| Formula | Symmetry | System | Theory | Remark | Result |
|---|---|---|---|---|---|
| Zr5Ti5Ge6 | Amm2 | neutral Zr vacancy (next to 5 Ge, 5 Ti and 5 Zr), 32-atom cell, from the pure elements | DFT-HSE06 | doubtful: it includes the strain energy of another functional's geometry | ΔEf 3.8 eV |
| Pb2CSn | #40 | - | PET-OMAD-S (machine-learned potential) | - | mean atomic volume 26 A^3/atom |
| Na2SeS | #186 | -0.8% (10-10) biaxial strain | DFT-HSE06 | - | calculated E_gap 1.9 eV |
| PtAuGa2 | C2/m | - | DFT-r2SCAN | metallic, and in good metals electrons carry most of the heat | B/G 5.25; longitudinal wave speed cL 3.52 km s⁻¹; transverse speed of sound 1.37 km s⁻¹; Debye sound velocity vD 1.56 km s⁻¹; TD 177 K; minimum phonon thermal conductivity 0.51 W m⁻¹ K⁻¹ |
| hexagonal MoN(10-10) on a cubic Co(100) substrate | - | - | r2SCAN+rVV10 | - | work of separation per unit area 3.79 J/m2; shortest interfacial contact distance 1.82 angstrom |
| Ba2MoN3 | #2 | - | DFT-r2SCAN | - | second-order elastic constant C11 105 GPa; second-order elastic constant C12 54.9 GPa; second-order elastic constant C13 49.2 GPa; second-order elastic constant C22 139 GPa; second-order elastic constant C23 58.1 GPa; second-order elastic constant C33 148 GPa |
| Na2TeCl5 | Cmcm | - | r2SCAN+rVV10 | - | reflectance dip wavelength 400 nm; reflectivity at the bottom of the spectral dip 12 % |
| LiV3O8 | #11 | - | DFT-r2SCAN | - | b-axis hole mass mh,b 3.1 m0; hole mass along an axis tilted 27° from [101] 5.2 m0; hole mass along an axis tilted 4° from [10−1] 8.3 m0 |
| K2NaLiSe2 | Ibam | - | r2SCAN+rVV10 | - | average Bader charge of K 0.78 e; average Bader charge of Na 0.81 e; average Bader charge of Li 0.88 e; average Bader charge of Se -1.62 e |
| full-Heusler ScPd2Sn | - | - | DFT-r2SCAN | - | free-carrier plasma energy without interband screening 4.53 eV; lowest plasmon frequency 13.00 eV; plasmonic figure of merit −ε′/ε″ at 633 nm 0.45; absorptance averaged over the solar spectrum in the opaque limit 47 %; VLT (10 nm film) 42 %; mean interband ε″ (800–2500 nm) 23 |
| CoBr2 | #164 | - | B3LYP | it relaxed far from the starting structure; from a calculation that gave no moduli | single-crystal elastic constant C11 41.0 GPa; single-crystal elastic constant C12 14.4 GPa; single-crystal elastic constant C13 0.1 GPa; single-crystal elastic constant C33 0.4 GPa; single-crystal elastic constant C44 0.2 GPa; single-crystal elastic constant C66 13.3 GPa |
| rhombohedral Sr3P2O8(01-15)/trigonal SrZn2As2(10-11) interface | - | - | r2SCAN+rVV10 with HSE06 band edges | - | valence band discontinuity ΔEv (positive if higher in Sr3P2O8) -4.51 eV; conduction band discontinuity ΔEc (positive if higher in Sr3P2O8) 1.93 eV |
| Zr13Rh2 | #2 | - | DFT-r2SCAN | - | number of electrons in occupied 4d states per Zr atom 3.1; Zr 4d-band center vs. EF (occupied states) -1.53 eV; number of electrons in occupied 4d states per Rh atom 8.3; Rh 4d-band center vs. EF (occupied states) -3.19 eV |
| Sc2Pt3Al9 | #15 | - | DFT-r2SCAN | - | ρλ along the worst axis 74.1 ×10⁻¹⁶ Ω m²; degree of spin polarization of the current 69 % |
| CdAlSbTe | #160 | free carriers (electrons) | r2SCAN + spin-orbit coupling | - | Seebeck coefficient at 600 K and a carrier concentration of 1e+18 cm⁻³ -368 μV K⁻¹; Seebeck coefficient at 600 K and a carrier concentration of 1e+19 cm⁻³ -224 μV K⁻¹; Seebeck coefficient at 600 K and a carrier concentration of 1e+20 cm⁻³ -161 μV K⁻¹ |
| NiPdCuGa | #119 | - | DFT-r2SCAN | - | 3d-projected local density of states at the Fermi level per eV per nickel atom 0.36; 4d-projected local density of states at the Fermi level per eV per palladium atom 0.14; 3d-projected local density of states at the Fermi level per eV per copper atom 0.11; 4s-projected local density of states at the Fermi level per eV per gallium atom 0.051; 4p-projected local density of states at the Fermi level per eV per gallium atom 0.26 |